First-principles data

CaGeTe₂ [C2/m, monoclinic] / DFT (PBEsol) / cell volume V (8 atoms): 229.9 Å³
InAlNSb [P3m1] / DFT (PBEsol) / unit-cell volume (Z = 1): 84.95 Å³
EuCrAl3 [P63/mmc] / PBE+U / conventional cell volume (10 atoms): 195.7 Å³ / volume per atom: 19.57 Å³
SrCaAuSb [F4̄3m, cubic] / DFT-LDA / conventional cell volume: 418.2 Å³ / number of atoms in the cell: 16